Simulation summary

crystal	symmetry	system	functional	E(α = 1 μm⁻¹) [eV]
rubidium germyl	#62	gap: HSE06, wavelength: 589, thickness: 500	r2SCAN+rVV10 with independent particles and HSE06's gap, where absorption reaches 1 per μm	3.47